Q: What does r2SCAN give for CaPbC2O6 in R-3?
A: The cell volume (hexagonal axes, 30 atoms) is 404.4 Å³ and the volume per atom is 13.48 Å³.